DFT results

Compound & Space group & System & Functional & Remark & Result \\
\hline
CaSnZn & P6₃/mmc & positive charge carriers (holes) & HSE06 with spin–orbit coupling & - & (PF/τ)_max (300 K) 4.8 ×10¹⁰ W/(m K² s); (PF/τ)_max (600 K) 15 ×10¹⁰ W/(m K² s); (PF/τ)_max (900 K) 29 ×10¹⁰ W/(m K² s) \\
K2PtH4 & P42/mnm & electrons & HSE06 with spin–orbit coupling & - & (PF/τ)_max (300 K) 19 ×10¹⁰ W/(m K² s); (PF/τ)_max (600 K) 36 ×10¹⁰ W/(m K² s); (PF/τ)_max (900 K) 49 ×10¹⁰ W/(m K² s) \\
Li6UO6 & R-3m & holes & r²SCAN with spin–orbit coupling & - & (PF/τ)_max (300 K) 7.0 ×10¹⁰ W/(m K² s); (PF/τ)_max (600 K) 18 ×10¹⁰ W/(m K² s); (PF/τ)_max (900 K) 22 ×10¹⁰ W/(m K² s) \\
ClLuO₄W & P1̄ & negative charge carriers (e⁻) & HSE06 with spin–orbit coupling & - & (PF/τ)_max (300 K) 5.3 ×10¹⁰ W/(m K² s); (PF/τ)_max (600 K) 13 ×10¹⁰ W/(m K² s); (PF/τ)_max (900 K) 18 ×10¹⁰ W/(m K² s) \\
In₂STe₂ & I4₁md & positive charge carriers (holes) & r²SCAN with spin–orbit coupling & - & largest ratio of power factor to scattering time at 300 K with a thermopower of at least 100 μV/K in magnitude 20 ×10¹⁰ W/(m K² s) \\
Ba3SrNb2O9 & P-3m1 & electrons & r²SCAN with spin–orbit coupling & - & (PF/τ)_max (300 K) 33 ×10¹⁰ W/(m K² s); (PF/τ)_max (600 K) 61 ×10¹⁰ W/(m K² s); (PF/τ)_max (900 K) 79 ×10¹⁰ W/(m K² s) \\
CCsF₃O & P2₁/c & positive charge carriers (holes) & HSE06 with spin–orbit coupling & The holes are so heavy that they may hop rather than move in bands, which the calculation assumes & (PF/τ)_max (300 K) 2.2 ×10¹⁰ W/(m K² s); (PF/τ)_max (600 K) 2.0 ×10¹⁰ W/(m K² s); (PF/τ)_max (900 K) 1.7 ×10¹⁰ W/(m K² s) \\
ZnGaAlTe4 & I-4 & electrons & HSE06 with spin–orbit coupling & - & largest ratio of power factor to scattering time at 300 K with a thermopower of at least 100 μV/K in magnitude 2.4 ×10¹⁰ W/(m K² s); largest ratio of power factor to scattering time at 600 K with a thermopower of at least 100 μV/K in magnitude 11 ×10¹⁰ W/(m K² s) \\